Simulation summary

compound; symmetry; functional; result
orthorhombic Tl2O2FI; Pmm2; HSE06+D3(BJ); "volume of the conventional unit cell 115.6 Å³; number of formula units Z 1"
Ni5IrZn4; P4/mmm; DFT (r2SCAN); "unit-cell volume 117.9 Å³; number of formula units Z 1"
orthorhombic Sr2SiSe4; Ama2; r²SCAN+rVV10; "conventional cell volume 790.2 Å³; number of formula units Z 4"
tetragonal ZrVGe; I4/mmm; DFT (r2SCAN); "unit cell volume 205.6 Å³; number of formula units Z 4; volume per atom 17.13 Å³"
CuPt-type PdAg; -; DFT (r2SCAN); unit cell volume (hexagonal axes, 6 atoms) 96.24 Å³
tetragonal Ca2Bi; I4/mmm; r²SCAN+rVV10; "volume of the conventional unit cell 391.0 Å³; number of formula units Z 4"
orthorhombic La2HfZrPt2; Ibam; DFT (r2SCAN); "unit cell volume 616.6 Å³; number of atoms in the cell 24; volume per atom 25.69 Å³"
tetragonal Hf2NbN3; I4/mmm; DFT (r2SCAN); "unit cell volume 135.4 Å³; number of formula units Z 2; volume per atom 11.28 Å³"
Pd2B; Pnnm; PET-MAD-S 1.6 (machine-learned potential); volume of the conventional unit cell (Z = 2) 76.17 Å³
orthorhombic BaSiO3; -; PET-OMAD-S (machine-learned potential); "unit-cell volume 318.1 Å³; number of atoms in the cell 20; volume per atom 15.90 Å³"
hexagonal NaCuS; P63/mmc; DFT-PBEsol; "conventional cell volume 105.5 Å³; number of formula units Z 2"
TaGa2Al; P4/mmm; DFT (r2SCAN); "unit cell volume (4 atoms) 62.68 Å³; volume per atom 15.67 Å³"
monoclinic Sb4Te5Se; Cm; r²SCAN+rVV10; "unit cell volume 638.0 Å³; number of atoms in the cell 20"
monoclinic LuAg2NiO4; C2/m; SevenNet-0 (machine-learned potential); "cell volume 224.9 Å³; number of atoms in the cell 16"
L12 Pt3In; -; DFT-PBEsol; "cell volume 63.42 Å³; number of atoms in the cell 4"
orthorhombic Y2PdPtAs2; Pmc21; DFT-PBEsol; volume of the unit cell (12 atoms) 233.8 Å³
trigonal W2HfSi2C5; P3m1; PET-MAD-S 1.6 (machine-learned potential); "cell volume V 124.2 Å³; number of formula units Z 1"
orthorhombic ZrGe7; Pmma; DFT (r2SCAN); "volume of the conventional unit cell 377.1 Å³; number of atoms in the cell 16"
monoclinic Ba3SrZn2Bi2Sb2; Pm; hybrid DFT (HSE06); "unit cell volume 363.9 Å³; number of formula units Z 1"
orthorhombic MnFeF4; Pnc2; r²SCAN+U; "unit cell volume 151.2 Å³; number of formula units Z 2; volume per atom 12.60 Å³"
PbGe4C; P3m1; hybrid DFT (HSE06); "volume of the unit cell (Z = 1) 122.5 Å³; volume per atom 20.41 Å³"
monoclinic H2CoSeO5; C2/c; DFT-PBE; "volume of the conventional unit cell 401.5 Å³; number of atoms in the cell 36"
hexagonal VNbC2; P-6m2; DFT-PBE; "volume of the conventional unit cell 40.57 Å³; number of formula units Z 1"
orthorhombic Ba2LaCu2NbO8; Ima2; r²SCAN+U; "cell volume 761.6 Å³; number of formula units Z 4"